## BaCoAgP (P4/nmm)
r2SCAN meta-GGA results
C11: 120 GPa
C12: 32.0 GPa
C13: 32.8 GPa
C33: 84.8 GPa
C44: 10.5 GPa
C66: 54.5 GPa

## Ta2NbTe6 (C2/m)
r2SCAN+rVV10 results
C44: 33.5 GPa
C55: 21.8 GPa
C66: 33.5 GPa
C15: 2.8 GPa
C25: 5.5 GPa
C35: 25.7 GPa

## La$_5$Al$_2$Sb (I4/mcm)
r2SCAN meta-GGA results
C11: 72.3 GPa
C12: 35.2 GPa
C13: 39.6 GPa
C33: 47.4 GPa
C44: 27.2 GPa
C66: 29.8 GPa

## Cr2P2O7 (C2/m)
r2SCAN+U results
C44: 102 GPa
C55: 66.2 GPa
C66: 33.4 GPa
C15: 24.4 GPa
C25: 45.0 GPa
C35: 63.2 GPa